First-principles data

At the Boltzmann equation in r²SCAN level, MgMnTe2 (space group I-42d, tetragonal) (temperature: 300) shows a mean ratio of phonon line width to phonon frequency at room temperature (DFT-BTE, r2SCAN) of 0.98 % and a fractional contribution of intermode tunnelling to κph at room temperature from the phonon Boltzmann equation in r2SCAN of 1.59 %.
According to Boltzmann equation in r²SCAN, Sc2TiO5 (space group Pnma, orthorhombic) has a mean ratio of phonon line width to phonon frequency at room temperature (DFT-BTE, r2SCAN) of 14.40 %.